formula, space group, system, theory, remark, result
CrGeF6, "P-1, no. 2", at the lattice parameters of CuGeF6, PBEsol+DMFT, -, highest long-lived on-site d-electron moment in the paramagnetic (PM) phase 3.931 μB; max. instantaneous d moment 3.954 μB
RuTeF, "P3m1, no. 156", -, PBEsol+DMFT, -, highest long-lived on-site d-electron moment in the paramagnetic (PM) phase 0.621 μB; max. instantaneous d moment 1.662 μB; quasi-particle mass in units of the bare band mass 1.733
Ca2Au2CoNiP4, "C222, no. 21", -, PBEsol+DMFT, -, highest long-lived on-site d-electron moment in the paramagnetic (PM) phase 0.855 μB; max. instantaneous d moment 1.488 μB; quasi-particle mass in units of the bare band mass 2.522
Hf2MnIr, "Fm-3m, no. 225", -, PBEsol+DMFT, -, highest long-lived on-site d-electron moment in the paramagnetic (PM) phase 0.105 μB; max. instantaneous d moment 1.726 μB; quasi-particle mass in units of the bare band mass 1.149
NbRh2Zn, I4/mmm, +5.4% shear strain between [001] and [110], PBEsol+DMFT, -, highest long-lived on-site d-electron moment in the paramagnetic (PM) phase 0.031 μB; max. instantaneous d moment 1.702 μB; quasi-particle mass in units of the bare band mass 1.109
Ni5Pd, "R32, no. 155", -, PBEsol+DMFT, -, highest long-lived on-site d-electron moment in the paramagnetic (PM) phase 0.423 μB; max. instantaneous d moment 1.046 μB; quasi-particle mass in units of the bare band mass 2.612
quaternary Heusler CrFeCoGe, F-43m, "(110) surface, 6.0 Å film", PBEsol+DMFT, -, highest long-lived on-site d-electron moment in the paramagnetic (PM) phase 3.253 μB; max. instantaneous d moment 3.561 μB
cubic BaMoO3, -, -, PBEsol+DMFT, -, highest long-lived on-site d-electron moment in the paramagnetic (PM) phase 0.481 μB; max. instantaneous d moment 1.789 μB
PdNi4 (110) surface, "I4/m, no. 87", t_film = 12.0 Å, PBEsol+DMFT, -, highest long-lived on-site d-electron moment in the paramagnetic (PM) phase 0.866 μB; max. instantaneous d moment 1.043 μB
Hf4MnFe3, "P4/mmm, no. 123", at p = 8 GPa, PBEsol+DMFT, -, highest long-lived on-site d-electron moment in the paramagnetic (PM) phase 0.485 μB; max. instantaneous d moment 1.875 μB; quasi-particle mass in units of the bare band mass 1.418
NiPd4In, "Cmmm, no. 65", -, PBEsol+DMFT, -, highest long-lived on-site d-electron moment in the paramagnetic (PM) phase 0.768 μB; max. instantaneous d moment 1.053 μB
MgCo2BiO6, "R3, no. 146", at p = 12 GPa, PBEsol+DMFT, -, highest long-lived on-site d-electron moment in the paramagnetic (PM) phase 0.142 μB; max. instantaneous d moment 1.231 μB; quasi-particle mass in units of the bare band mass 1.224
PdNi4In, "P-6m2, no. 187", -, PBEsol+DMFT, -, highest long-lived on-site d-electron moment in the paramagnetic (PM) phase 0.324 μB; max. instantaneous d moment 1.022 μB; quasi-particle mass in units of the bare band mass 2.173
FeGe2, I4/mcm, +1.5% uniaxial strain along [001], PBEsol+DMFT, -, highest long-lived on-site d-electron moment in the paramagnetic (PM) phase 0.909 μB; max. instantaneous d moment 1.896 μB; quasi-particle mass in units of the bare band mass 2.492
MnPd4Pt, "C2/m, no. 12", biaxially strained by +3% in the (001) plane, PBEsol+DMFT, -, highest long-lived on-site d-electron moment in the paramagnetic (PM) phase 4.112 μB; max. instantaneous d moment 4.187 μB
V2Al5Fe, P-4m2, -, PBEsol+DMFT, not the ground state, highest long-lived on-site d-electron moment in the paramagnetic (PM) phase 1.249 μB; max. instantaneous d moment 2.064 μB; quasi-particle mass in units of the bare band mass 1.867
cuprous hexafluoroantimonate (CuSbF6), "P-3m1, no. 164", -, PBEsol+DMFT, -, highest long-lived on-site d-electron moment in the paramagnetic (PM) phase 1.851 μB; max. instantaneous d moment 1.887 μB
Ru2Ni3Al3Si2, "Amm2, no. 38", biaxially strained by +2% in the (001) plane, PBEsol+DMFT, -, highest long-lived on-site d-electron moment in the paramagnetic (PM) phase 0.036 μB; max. instantaneous d moment 1.381 μB; quasi-particle mass in units of the bare band mass 1.131
Sc2PdAu, Fm-3m, -, PBEsol+DMFT, -, highest long-lived on-site d-electron moment in the paramagnetic (PM) phase 0.015 μB; max. instantaneous d moment 0.731 μB; quasi-particle mass in units of the bare band mass 1.004
CoPt5Ni4, P4/mmm, "(110) surface, 3.8 Å film", PBEsol+DMFT, -, highest long-lived on-site d-electron moment in the paramagnetic (PM) phase 1.821 μB; max. instantaneous d moment 1.989 μB
TaZnPtNi, "I-4m2, no. 119", -, PBEsol+DMFT, -, highest long-lived on-site d-electron moment in the paramagnetic (PM) phase 0.063 μB; max. instantaneous d moment 1.019 μB; quasi-particle mass in units of the bare band mass 1.106
BiCuO4, "Cmmm, no. 65", biaxially strained by -0.5% in the (001) plane, PBEsol+DMFT, -, highest long-lived on-site d-electron moment in the paramagnetic (PM) phase 0.334 μB; max. instantaneous d moment 0.988 μB; quasi-particle mass in units of the bare band mass 1.529
Pt3Ni, "R-3m, no. 166", -, PBEsol+DMFT, -, highest long-lived on-site d-electron moment in the paramagnetic (PM) phase 0.478 μB; max. instantaneous d moment 1.062 μB; quasi-particle mass in units of the bare band mass 1.481
ScRhZn4, F-43m, -, PBEsol+DMFT, -, highest long-lived on-site d-electron moment in the paramagnetic (PM) phase 0.000 μB; max. instantaneous d moment 1.109 μB
NiWP2, "P63/mmc, no. 194", -, PBEsol+DMFT, -, highest long-lived on-site d-electron moment in the paramagnetic (PM) phase 0.030 μB; max. instantaneous d moment 0.997 μB; quasi-particle mass in units of the bare band mass 1.084
La3CoSn, "Pm-3m, no. 221", -, PBEsol+DMFT, -, highest long-lived on-site d-electron moment in the paramagnetic (PM) phase 0.035 μB; max. instantaneous d moment 1.362 μB; quasi-particle mass in units of the bare band mass 1.037
niobium subnitride (Nb2N), "R-3m, no. 166", -, PBEsol+DMFT, -, highest long-lived on-site d-electron moment in the paramagnetic (PM) phase 0.084 μB; max. instantaneous d moment 1.682 μB; quasi-particle mass in units of the bare band mass 1.108
Zr3Pd, "Pm-3n, no. 223", -, PBEsol+DMFT, -, highest long-lived on-site d-electron moment in the paramagnetic (PM) phase 0.020 μB; max. instantaneous d moment 0.833 μB; quasi-particle mass in units of the bare band mass 1.003
CaCoSb2, -, "(101)-oriented slab, roughly 8 angstroms thick, using the ordered phase's crystallographic axes", PBEsol+DMFT, -, highest long-lived on-site d-electron moment in the paramagnetic (PM) phase 0.448 μB; max. instantaneous d moment 1.422 μB; quasi-particle mass in units of the bare band mass 1.546
Nb2WTiO8, "Cmmm, no. 65", -, PBEsol+DMFT, -, highest long-lived on-site d-electron moment in the paramagnetic (PM) phase 0.132 μB; max. instantaneous d moment 1.418 μB; quasi-particle mass in units of the bare band mass 1.083
K2MnSe2, "Ibam, no. 72", "neutral H in an interstitial position (H_i), simulation box of 30 atoms", PBEsol+DMFT, not the ground state, highest long-lived on-site d-electron moment in the paramagnetic (PM) phase 4.742 μB; max. instantaneous d moment 4.769 μB
PdInO2, "P63/mmc, no. 194", -, PBEsol+DMFT, -, highest long-lived on-site d-electron moment in the paramagnetic (PM) phase 0.132 μB; max. instantaneous d moment 0.894 μB; quasi-particle mass in units of the bare band mass 1.498